Simulation summary

Within r²SCAN+rVV10 shifted to the HSE06 gap, CsTbCdTe$_3$ (cesium terbium cadmium telluride) (Cmcm, #63) (remark: 4f levels left out) is found to have a theoretical absorption onset relative to the band gap of 0.15 eV, a direct absorption onset at α = 10 μm⁻¹ of 2.91 eV, an absorption coefficient at 589 nm from direct transitions of 0.00 per μm and a photovoltaic efficiency limit of a 0.5 μm film from direct optical transitions of 14.3 %. Within r2SCAN, YZnGe (yttrium zinc germanide) (P6$_3$/mmc, #194) is found to have an energy below which phonons contribute half of the electrical resistivity at 77 K of 14 meV. intermetallic RuPt$_4$Pd (P4/mmm, #123) was studied in HSE06 (remark: doubtful: the cells may be in different spin or electronic states, so their differences needn't come from the stated change), where its electronic density of states near the Fermi level (within about 0.4 eV) equals 0.922 states/eV per atom. Within r²SCAN+U, VO (P42/mmc) is found to have a largest atomic magnetic moment of 1.80 Bohr magnetons, a J$_s$ of 0.00 T and an energy advantage of parallel spin alignment over the best alternative arrangement of -124 meV per magnetic atom. intermetallic NiCuZn (C2/c, #15) was studied in r2SCAN, where its magnitude of the Cu quadrupole coupling constant equals 8.76 MHz, its Cu NQR frequency ν$_{NQR}$ (highest line) equals 4.50 MHz, its electric field gradient V$_{zz}$ at Zn equals 1.22 ×10²¹ V/m², its Zn quadrupolar asymmetry parameter η$_Q$ equals 0.06, its magnitude of the Zn quadrupole coupling constant equals 3.61 MHz and its Zn NQR frequency ν$_{NQR}$ (highest line) equals 1.08 MHz. The (100) surface plane of Co$_3$In$_2$O$_8$ (cobalt indium oxide) (C2/m, #12) (terminated by In over 4 O) was studied in r2SCAN, where its change in distance of the outermost In atoms from the slab midplane on relaxation equals -0.84 Å. Within HSE06, Br2 Cd1 I4 In1 Rb1 (C2, #5) (+1.5% biaxial strain in the (001) plane) is found to have a unit-cell parameter a of 7.433 Å, a lattice parameter b of 13.38 Å, a cell parameter along the c axis of 7.945 Å, a D$_{calc}$ of 4.132 g/cc, a mean nearest-neighbour distance of 2.911 Å and a minimum distance from I to its nearest neighbors of 2.921 Å. Within r²SCAN+rVV10 with HSE06 band edges, Ni$_{Ge}$ in ordered Sn$_{0.5}$Ge$_{0.5}$Te (R3m, #160) (in the growth that favours it most) is found to have a formation energy at the VBM for charge state 0 of 0.68 eV and a formation energy at the VBM for charge state -2 of 0.96 eV. intermetallic CoSn$_3$ (P2$_1$/m, #11) was studied in r2SCAN, where its plasma energy equals 3.81 eV, its rms Fermi velocity ⟨v_F²⟩^(1/2) equals 5.94 ×10⁵ m/s, its ρ·λ equals 25.0 ×10⁻¹⁶ Ω m², its smallest principal plasma frequency equals 3.18 eV, its maximum plasma frequency equals 4.19 eV and its ρλ product along the best axis equals 22.2 ×10⁻¹⁶ Ω m². Sc2CrGaC (P4/mmm) was studied in r2SCAN, where its absorptive part ε$_2$ of the interband dielectric function averaged from 800 to 2500 nm equals 16. Within r2SCAN, SrGa2(P2O7)2 (P-1) is found to have a static relative permittivity of 9. ZrMo$_2$ (100)/arsenic (0001) was studied in r²SCAN+rVV10, where its work of interfacial separation equals 3.28 J/m^2, its minimum distance across the interface d$_{min}$ equals 2.46 Å and its contact potential equals -0.90 eV. Within r²SCAN shifted to the HSE06 gap+SOC, Cs$_3$Pb$_2$CdBr$_9$ (cesium lead cadmium bromide) (P$\bar{3}$m1, #164) is found to have a zero-frequency electronic refractive index of 2.05, an ε$_∞$ of 4.22, a refractive index at 589 nm of 2.24, a birefringence Δn at long wavelengths of 0.001, a birefringence at 589 nm of 0.008 and a direct absorption onset at α = 1 μm⁻¹ of 2.70 eV. Ni$_5$Ge (nickel germanide) (Cmmm, #65) (on the lattice of Ni5Si) was studied in PBEsol, where its lowest optical phonon frequency at Γ (imaginary shown as negative) equals 181.1 cm-1. Mg$_{Li}$ in In2 Li2 Se6 Si1 (Cc, #9) (site 4a at 0.21 0.3 0.67) was studied in HSE06 (remark: further charges may be stable), where its (1+/0) thermodynamic transition level above the valence band edge equals 2.41 eV and its (1+/0) thermodynamic transition level below the conduction band edge equals 0.05 eV. HgAl$_2$Te$_4$ (mercury aluminum telluride) (I$\bar{4}$, #82) was studied in r²SCAN+rVV10, where its bulk modulus equals 34 GPa.